| Crystal | Symmetry | Theory | Result |
|---|---|---|---|
| Ag8Al | I4/mmm | DFT (r2SCAN) | volume of the conventional unit cell 306.4 Å³; number of formula units Z 2; volume per atom 17.02 Å³ |
| KP2Pa | R-3m | r2SCAN+rVV10 | volume of the conventional unit cell (hexagonal axes) 329.3 Å³; number of atoms in the cell 12 |
| HfTa3Nb2Ru6 | P4mm | DFT (r2SCAN) | volume of the conventional unit cell 191.9 Å³; number of formula units Z 1 |
| KLaO6Zr2 | Pmma | SevenNet-l3i5 (machine-learned potential) | volume of the conventional unit cell 288.2 Å³; number of formula units Z 2 |
| Al2Ca2O7Si | P2_1 | DFT (r2SCAN) | volume of the conventional unit cell 298.1 Å³; number of atoms in the cell 24; volume per atom 12.42 Å³ |
| Al7N2P5 | I-4m2 | GFN1-xTB (tight binding) | volume of the conventional unit cell 524.8 Å³; number of formula units Z 2 |
| C13H15N3O5 | P-1 | r2SCAN+rVV10 | volume of the conventional unit cell (72 atoms) 642.2 Å³ |
| CSi | R-3m | GFN1-xTB (tight binding) | volume of the conventional unit cell (hexagonal axes, Z = 6) 139.9 Å³ |
| Al6GaInN8 | P3m1 | vdW-DF3-opt2 | volume of the conventional unit cell (16 atoms) 180.7 Å³ |
| Au2F15Sc3 | P-1 | r2SCAN+rVV10 | volume of the conventional unit cell 713.2 Å³; number of atoms in the cell 40 |
| wurtzite GaP | - | SCAN | volume of the conventional unit cell (Z = 2) 80.86 Å³; volume per atom 20.22 Å³ |
| Pt3Sn4 | C2/m | MACE-MPA-0 (machine-learned potential) | volume of the conventional unit cell (14 atoms) 305.7 Å³; volume per atom 21.84 Å³ |
| AlNi4Pd3 | Fmmm | DFT (PBEsol) | volume of the conventional unit cell (Z = 4) 394.8 Å³ |
| Ga2Te | P-3m1 | r2SCAN+rVV10 | volume of the conventional unit cell (Z = 1) 70.77 Å³ |
| GeNbPt | Pnma | DFT (r2SCAN) | volume of the conventional unit cell (12 atoms) 192.4 Å³ |
| ZrCuGeSi | P4/nmm | MS-B86bl | volume of the conventional unit cell (8 atoms) 127.4 Å³ |